Na1 Ni2 O4 Zn1 in C2/m by r2SCAN meta-GGA (remark: the magnetic order is undecided) => largest atomic moment 1.58 μB, magnetisation 0.15 T, lead of parallel spins over the best other order -75 meV per magnetic atom
rock-salt NaCl in Fm-3m by DFT (PBEsol) => lattice constant a 5.604 Å, density 2.206 g/cm³, mean distance to the nearest neighbour 2.802 Å, mean distance from Na to its 6 nearest neighbours 2.802 Å [expt.: a = 5.64 Å (cubic), density = 2.2 g/cm³ (rocksalt, 298 K)]
Cr2 Ga4 Lu1 in I4/mmm by r2SCAN meta-GGA => formation energy -0.3 eV/atom
K1 Sb1 Zn1 in P-6m2, (0001) plane strained biaxially by +3% by PBEsol+D3 => calculated smallest direct gap 0.317 eV
Li2Tl2SiO4 in I-42m by r2SCAN meta-GGA => magnetic moment 0.0 μB/atom
Al3BAs4 in R3m, (11-20) surface, 9.6 Å film by rSCAN => surface ionization energy 5.2 eV
Au2 P2 Rb2 Se6 in C2/m by optB86b-vdW => magnetic moment 0.0 μB/atom
ordered Sb2Se1.25S0.25Te1.5 in P1, 2D sheet, thickness of 2 layers by PBE+D3(BJ) (remark: doubtful) => cleavage energy 0.4 J/m2
N4 Nb1 Ti1 Zr2 in P4/mmm by r2SCAN meta-GGA => bulk modulus 282 GPa
B2 TiRu in Pm-3m by WC => calculated band gap 0.0 eV [expt.: band gap = 0 eV (B2, a metal, no gap)]
Br2 O1 Tl4 in I4/mmm by r2SCAN+rVV10 => density 7.22 g/cm³, energy above competing phases 169 meV/atom, cohesive energy 2.84 eV/atom
Ni4 O19 Rb11 Te3 in P1 by r2SCAN+U (remark: the magnetic order is undecided) => magnetic moment 0.1 μB/atom